Computed values

Q: What does r2SCAN give for Ru2TaWO8 (Imm2)?
A: The conventional cell volume is 264.7 Å³, the number of atoms in the cell is 24 and the volume per atom is 11.03 Å³.